Computed values

Formula, Space group, Theory, Result
Y2SnAs, No. 166, r²SCAN+rVV10, "conventional cell volume (hexagonal axes, Z = 3) 321.2 Å³"
Ga4Al4P3As5, No. 6, GGA-PBEsol, conventional cell volume 348.5 Å³; number of formula units Z 1; volume per atom 21.78 Å³